C16H28Co2N2O22P4 (space group P-1) by r2SCAN+rVV10 => distance to the convex hull 158 meV atom⁻¹, cohesive energy E_c 4.74 eV/atom, calculated density 2.08 g/cm3
C6H5BrN2O (space group P21/c) by r2SCAN+rVV10 => distance to the convex hull 263 meV atom⁻¹, cohesive energy E_c 4.96 eV/atom, calculated density 2.00 g/cm3
C7H6AgF3N4O3S (space group P21) by r2SCAN+rVV10 => distance to the convex hull 297 meV atom⁻¹, cohesive energy E_c 4.67 eV/atom, calculated density 2.38 g/cm3
Sr3MgOs2O9 (space group P-3m1) by r²SCAN => distance to the convex hull 0.0 meV atom⁻¹, cohesive energy E_c 5.62 eV/atom, calculated density 7.30 g/cm3, formation enthalpy with spin-orbit coupling -2.357 eV/atom
Cs2HgPtCl6 (space group I4/mmm) by r2SCAN+rVV10 => distance to the convex hull 31 meV atom⁻¹, cohesive energy E_c 3.07 eV/atom, calculated density 4.93 g/cm3, formation enthalpy with spin-orbit coupling -1.432 eV/atom
Fr2NaLaAt6 (space group Fm-3m) by r2SCAN+rVV10 => distance to the convex hull 26 meV atom⁻¹, calculated density 6.08 g/cm3, formation enthalpy with spin-orbit coupling -1.330 eV/atom
SnAtCl (space group Pnma) by r2SCAN+rVV10 => distance to the convex hull 0.0 meV atom⁻¹, calculated density 6.12 g/cm3, formation enthalpy with spin-orbit coupling -0.748 eV/atom
CsRbNaAs (space group P63mc) by r2SCAN+rVV10 => distance to the convex hull 7 meV atom⁻¹, cohesive energy E_c 1.93 eV/atom, calculated density 3.54 g/cm3
LiEuW2O8 (space group P2/c) by r²SCAN => distance to the convex hull 0.0 meV atom⁻¹, cohesive energy E_c 6.13 eV/atom, calculated density 7.24 g/cm3, formation enthalpy with spin-orbit coupling -2.588 eV/atom
Pb2OsO5(OH) (space group Cm) by r²SCAN => distance to the convex hull 0.0 meV atom⁻¹, cohesive energy E_c 4.47 eV/atom, calculated density 8.48 g/cm3, formation enthalpy with spin-orbit coupling -1.093 eV/atom
CsSr2PuO5 (space group Immm) by r2SCAN+U => distance to the convex hull 6 meV atom⁻¹, calculated density 6.41 g/cm3
ZrV4S8 (space group P63/mmc) by r²SCAN => distance to the convex hull 106 meV atom⁻¹, cohesive energy E_c 4.95 eV/atom, calculated density 3.96 g/cm3
Ag2TeS (space group P1) by r2SCAN+rVV10 => distance to the convex hull 68 meV atom⁻¹, cohesive energy E_c 3.00 eV/atom, calculated density 6.60 g/cm3, formation enthalpy with spin-orbit coupling -0.012 eV/atom
KNaMgCl4 (space group P21/m) by r2SCAN+rVV10 => distance to the convex hull 81 meV atom⁻¹, cohesive energy E_c 3.47 eV/atom, calculated density 2.04 g/cm3
FrRbS2 (space group Imm2) by r2SCAN+rVV10 => distance to the convex hull 30 meV atom⁻¹, calculated density 3.82 g/cm3, formation enthalpy with spin-orbit coupling -1.064 eV/atom
Pb2Bi2S5 (space group P-3m1) by r2SCAN+rVV10 => distance to the convex hull 23 meV atom⁻¹, cohesive energy E_c 3.49 eV/atom, calculated density 7.00 g/cm3, formation enthalpy with spin-orbit coupling -0.407 eV/atom; vs measured: Pb2Bi2S5 (cosalite, Pnma): density 7.12 g/cm³ (calculated from unit cell, X-ray)
C34H32Cl4CuN6O2 (space group P-1) by r2SCAN+rVV10 => distance to the convex hull 284 meV atom⁻¹, cohesive energy E_c 4.89 eV/atom, calculated density 1.57 g/cm3
K4TlBr5 (space group Immm) by r2SCAN+rVV10 => distance to the convex hull 6 meV atom⁻¹, cohesive energy E_c 3.11 eV/atom, calculated density 3.59 g/cm3, formation enthalpy with spin-orbit coupling -1.749 eV/atom
KAlS4 (space group P-1) by r2SCAN+rVV10 => distance to the convex hull 80 meV atom⁻¹, cohesive energy E_c 3.77 eV/atom, calculated density 2.14 g/cm3
Ba3GaO5 (space group I4/mcm) by r²SCAN => distance to the convex hull 56 meV atom⁻¹, cohesive energy E_c 5.09 eV/atom, calculated density 6.01 g/cm3
LuBiRu2O7 (space group Imma) by r²SCAN => distance to the convex hull 9 meV atom⁻¹, cohesive energy E_c 5.37 eV/atom, calculated density 8.74 g/cm3, formation enthalpy with spin-orbit coupling -1.774 eV/atom
KBa2AsO (space group P4/mmm) by r2SCAN+rVV10 => distance to the convex hull 38 meV atom⁻¹, cohesive energy E_c 3.96 eV/atom, calculated density 4.75 g/cm3
Na3Ag2SbO6 (space group C2/m) by r²SCAN => distance to the convex hull 35 meV atom⁻¹, cohesive energy E_c 3.63 eV/atom, calculated density 5.53 g/cm3, formation enthalpy with spin-orbit coupling -1.244 eV/atom
LiAg2NbSe4 (space group P-42m) by r2SCAN+rVV10 => distance to the convex hull 35 meV atom⁻¹, cohesive energy E_c 3.86 eV/atom, calculated density 4.57 g/cm3
C10H6Br2Cl2CuI2N2 (space group C2/c) by r2SCAN+rVV10 => distance to the convex hull 307 meV atom⁻¹, cohesive energy E_c 4.55 eV/atom, calculated density 2.93 g/cm3, formation enthalpy with spin-orbit coupling -0.013 eV/atom
Na3Tb2YTe6 (space group C2/m) by r2SCAN+rVV10 (remark: 4f levels left out) => distance to the convex hull 0.0 meV atom⁻¹, calculated density 5.51 g/cm3, formation enthalpy with spin-orbit coupling -1.562 eV/atom
K2PbHgI6 (space group P1) by r2SCAN+rVV10 => distance to the convex hull 56 meV atom⁻¹, cohesive energy E_c 2.39 eV/atom, calculated density 4.72 g/cm3, formation enthalpy with spin-orbit coupling -0.916 eV/atom
C32H30Si2 (space group P-1) by r2SCAN+rVV10 => distance to the convex hull 170 meV atom⁻¹, cohesive energy E_c 5.10 eV/atom, calculated density 1.26 g/cm3
weberite-type Ag2NiCrF7 (space group Imma) by r2SCAN+U => distance to the convex hull 9 meV atom⁻¹, calculated density 5.32 g/cm3
Ca2ScInO5 (space group Cmc21) by r²SCAN => distance to the convex hull 105 meV atom⁻¹, cohesive energy E_c 5.68 eV/atom, calculated density 4.38 g/cm3
KHg2(SO3)Cl3 (space group Cmc21) by r2SCAN+rVV10 => distance to the convex hull 55 meV atom⁻¹, cohesive energy E_c 3.07 eV/atom, calculated density 4.93 g/cm3, formation enthalpy with spin-orbit coupling -1.275 eV/atom
KCuUTe3 (space group Cmcm) by r2SCAN+rVV10 => distance to the convex hull 0.0 meV atom⁻¹, cohesive energy E_c 4.03 eV/atom, calculated density 6.36 g/cm3, formation enthalpy with spin-orbit coupling -0.933 eV/atom